DFT results

r2SCAN run on Fe(OH)₂F [C2] finished: volume = 8.8 Å³/atom
PBEsol run on indium telluride In₂Te [P4/nmm], wavelength: 800, thickness: 10 finished: chroma C* = 1, share of sunlight that a flat surface absorbs = 32 %, transmittance of daylight through a film 10 nm thick = 12 %, width of the hyperbolic range of photon energy = 0.00 eV, contrast of the reflectance between polarisations at 800 nm = 0 points
PBE run on LaPt₂Sn intermetallic [P6₃/mmc] finished: net moment = 0.00 μB/atom
r2SCAN run on sodium peroxide [C2/m] finished: net moment = 0.00 μB/atom